* orthorhombic MoRu₃ (Pmm2): r²SCAN percentage change in lattice constant a for a volume change of 1% 0.36, per cent change in b-axis length for a unit-cell volume change of 1 per cent 0.30, percent c-axis strain at 1% volumetric strain 0.35
* hexagonal Bi₂Nb₃S₆ (P6₃/mcm): r²SCAN percentage change in lattice constant a for a volume change of 1% 0.32, percent c-axis strain at 1% volumetric strain 0.36
* EuCO3 (Pnma): r²SCAN percentage change in lattice constant a for a volume change of 1% 0.61, per cent change in b-axis length for a unit-cell volume change of 1 per cent 0.19, percent c-axis strain at 1% volumetric strain 0.20
* monoclinic AlTaO₄ (C2/m): r²SCAN percentage change in lattice constant a for a volume change of 1% 0.37, per cent change in b-axis length for a unit-cell volume change of 1 per cent 0.32, percent c-axis strain at 1% volumetric strain 0.29